First-principles data

According to r2SCAN+rVV10 with HSE06 band edges, Fm-3m Ag(111) on F-43m AlSb(110) (remark: this method failed a lab check: a barrier's change between two metals on one substrate) has an electron barrier of 1.03 eV and a hole barrier of 0.53 eV.
According to r2SCAN+rVV10 with HSE06 band edges, Co(0001) on Ta2O5(100) has an electron barrier of 1.00 eV.
At the r2SCAN+rVV10 with HSE06 band edges level, CuPd(110) on Hf-terminated SrHfO3(010) shows an electron barrier of 2.90 eV.
At the r2SCAN with HSE06 band edges level, the interface between IrSn2 and c-BN(110) (remark: this method failed its lab check) shows an electron barrier of 2.44 eV and a hole barrier of 3.34 eV.
At the r2SCAN with HSE06 band edges level, the interface between VN and Si(100) (remark: this method failed its lab check) shows an electron barrier of 0.72 eV and a hole barrier of 0.40 eV.
According to r2SCAN+rVV10 with HSE06 band edges, P42/mnm MoO2(100) on P2/c ZnWO4(010) (remark: this method failed a lab check: a barrier's change between two metals on one substrate) has an electron barrier of 0.67 eV and a hole barrier of 3.67 eV.
At the r2SCAN with HSE06 band edges level, the interface between Gd3Si5 and InAlAs2(110) (remark: this method failed a lab check: a barrier's change between two contacts on one III–V crystal; this method failed a lab check: a barrier's change between two nitrides or other such compounds on Si or Ge; 4f levels left out) shows an electron barrier of 0.50 eV and a hole barrier of 0.86 eV.
In the lab, IrSi on Si shows a Schottky barrier for electrons of 0.93 eV (n-type Si) and a Schottky barrier for holes of 0.152 eV (p-type Si, infrared detector diode). At the r2SCAN with HSE06 band edges level, the interface between IrSi and Si(111) shows an electron barrier of 0.760 eV and a hole barrier of 0.359 eV.
At the r2SCAN+rVV10 with HSE06 band edges level, Cu(001) on PbWO4(001) (scheelite structure) shows an electron barrier of 1.48 eV.
At the r2SCAN with HSE06 band edges level, the interface between LaSi and SiGe(110) shows an electron barrier of 0.537 eV and a hole barrier of 0.497 eV.
At the r2SCAN with HSE06 band edges level, the interface between YGe and ZnTe(001) (remark: this method failed its lab check) shows an electron barrier of 0.78 eV and a hole barrier of 1.18 eV.
At the r2SCAN+rVV10 with HSE06 band edges level, the LaGa2(0001)/AlP(110) contact (remark: this method failed a lab check: a barrier's change between two metals on one substrate) shows an electron barrier of 1.12 eV and a hole barrier of 1.14 eV.
At the r2SCAN with HSE06 band edges level, the interface between HfN and GaP(100) (remark: this method failed a lab check: a barrier's change between two contacts on one III–V crystal; this method failed a lab check: a barrier's change between two nitrides or other such compounds on Si or Ge) shows an electron barrier of 1.10 eV and a hole barrier of 1.13 eV.
According to r2SCAN+rVV10 with HSE06 band edges, monolayer GeSe on Cd(0001) (remark: this method failed a lab check: a barrier's change between two contacts, against spectra) has an electron barrier of 0.662 eV and a hole barrier of 1.209 eV.
According to r2SCAN+rVV10 with HSE06 band edges, TiS3 monolayer on a VS2 electrode (remark: this method failed a lab check: a barrier's change between two contacts, against spectra) has an electron barrier of 0.830 eV and a hole barrier of 0.285 eV.
At the r2SCAN+rVV10 with HSE06 band edges level, P4/mmm FePt(001) on Fd-3m ZnAl2O4(100) (remark: this method failed a lab check: a barrier's change between two metals on one substrate) shows an electron barrier of 3.59 eV and a hole barrier of 2.45 eV.